| Crystal | Space group | Theory | Electronic DOS at the Fermi energy [per eV per atom] |
|---|---|---|---|
| Mg5ZrIr6 | Cmmm | DFT (r2SCAN) | 0.37 |
| tetragonal Fe$_{6}$RhIr | P4/mmm | DFT (r2SCAN) | 0.29 |
| orthorhombic ScTi$_{2}$P | Cmcm | DFT (r2SCAN) | 0.62 |
| rhombohedral Pd$_{6}$Zn | R$\bar{3}$m | DFT (r2SCAN) | 1.18 |
| tetragonal CaAg$_{2}$P$_{2}$ | I4/mmm | DFT (r2SCAN) | 0.38 |
| monoclinic Sr$_{3}$Pt$_{2}$P$_{4}$ | C2/m | DFT (r2SCAN) | 0.39 |
| Ta2Nb5W | I4/mmm | DFT (r2SCAN) | 1.18 |
| cubic YScPtAu | F$\bar{4}$3m | DFT (r2SCAN) | 0.65 |
| TaV3C2As2 | P3m1 | DFT (r2SCAN) | 0.49 |
| PdAgAu2 | P4/mmm | DFT (r2SCAN) | 0.36 |
| tetragonal Ni$_{12}$Al$_{4}$C | P4/mmm | DFT (r2SCAN) | 0.60 |
| Sc6Ru5Au | Immm | DFT (r2SCAN) | 0.55 |